Computed values

Within DFT (r2SCAN), WNb2Zr (space group P4/mmm) is found to have a unit cell volume of 74.28 Å³ and a number of atoms in the cell of 4.

Within bond-order (force field), GaAs (gallium arsenide) is found to have a unit cell volume (8 atoms) of 181.7 Å³ and a volume per atom of 22.71 Å³.